Calculated properties

Crystal  Symmetry  Method  Result
hexagonal GdCu5  P6/mmm, #191  r²SCAN  D_calc 8.95 g/cm³; cohesive energy 4.08 eV per atom; density of states at the Fermi level 0.57 per eV per atom
triclinic Ra5Ni5F29  P1, #1  r2SCAN+U  D_calc 5.73 g/cm³; energy relative to competing phases 22 meV/atom